{"compound": "NbCoRuIn", "space_group": "F-43m", "method": "r2SCAN meta-GGA", "mean net atomic charge of Nb from Bader analysis [e]": 1.14, "mean net atomic charge of Co from Bader analysis [e]": -0.30, "mean net atomic charge of Ru from Bader analysis [e]": -1.11, "mean net atomic charge of In from Bader analysis [e]": 0.27}
{"compound": "tetragonal PtNi2Co", "space_group": "P4/mmm", "method": "r2SCAN meta-GGA", "Co 3d PDOS at EF (states/eV/Co atom)": 1.18, "Ni 3d PDOS at EF (states/eV/Ni atom)": 0.81, "Pt 5d PDOS at EF (states/eV/Pt atom)": 0.41}